[HSE06 + SOC] YScN2 (R-3m): undoped electrical conductivity over relaxation time at 600 K = 0.00079 ×10¹⁸ per Ω m s, undoped electrical conductivity over relaxation time at 900 K = 0.033 ×10¹⁸ per Ω m s
[r²SCAN + SOC] Pd4TiHf2As4 (Pm) (remark: The undoped crystal's own electrons and holes change the coefficient by 10 μV/K or more up to 10²⁰ per cm³ at 300 K, up to 10²¹ at 600 K and up to 10²¹ at 900 K, and the second set's often at heavier doping and lower temperature too. Those values hang on the overlap, and on giving electrons and holes the same relaxation time. r2SCAN can close a real gap. HSE06 gives these bands no gap): undoped electrical conductivity over relaxation time at 300 K = 11 ×10¹⁸ per Ω m s, undoped electrical conductivity over relaxation time at 600 K = 14 ×10¹⁸ per Ω m s, undoped electrical conductivity over relaxation time at 900 K = 18 ×10¹⁸ per Ω m s
[r²SCAN + SOC] KYTe2 (R-3m): intrinsic a-axis conductivity normalised by the relaxation time τ at 900 K = 0.0027 ×10¹⁸ per Ω m s, conductivity-to-relaxation-time ratio (undoped, c direction, 900 K) = 0.00077 ×10¹⁸ per Ω m s
[r²SCAN + SOC] Cu2BaP4 (Fddd) (remark: The undoped crystal's own electrons and holes change the coefficient by 10 μV/K or more up to 10²¹ per cm³ at 300 K, up to 10²¹ at 600 K and up to 10²¹ at 900 K, and the second set's often at heavier doping and lower temperature too. Those values, of which some even have their sign reversed, hang on the overlap, and on giving electrons and holes the same relaxation time. r2SCAN can close a real gap. HSE06 gives these bands no gap): undoped electrical conductivity over relaxation time at 300 K = 43 ×10¹⁸ per Ω m s, undoped electrical conductivity over relaxation time at 600 K = 46 ×10¹⁸ per Ω m s, undoped electrical conductivity over relaxation time at 900 K = 50 ×10¹⁸ per Ω m s